Calculated properties

When CsFeInF6 (C2) is calculated with r2SCAN+U, the Weiss constant θ is -0.43 K.
When Al2 Ni1 S4 (R3̄m, #166) is calculated with r2SCAN+rVV10, the Weiss constant θ is -9.2 K.
When Fe1 O8 Tl1 W2 (P3̄m1, #164) is calculated with r2SCAN+U, the Weiss constant θ is -7.2 K.
When Mn1 Na1 O8 S2 (C2/m, #12) is calculated with r2SCAN+U, the Weiss constant θ is -11 K.
When Tutton salt Rb₂Mn(SeO₄)₂·6H₂O is calculated with r2SCAN+U, the Weiss constant θ is 0.15 K.
We ran r2SCAN+U on rosiaite-type manganese antimonate and found that its Weiss constant θ is -19 K. Measurements on it find a Curie-Weiss temperature of -17 K (metastable trigonal P31m, approximate, fit over 200-300 K, Curie-Weiss fit).
We ran r2SCAN+U on K1 Mo3 O14 P2 (P2₁/m, #11) and found that its Weiss constant θ is -2.2 K.
When manganese sulfide (Amm2, #38) is calculated with r2SCAN, the Weiss constant θ is -1580 K. In the lab, MnS (fcc Mn sublattice, Fm-3m) shows a Curie-Weiss temperature of -528 K.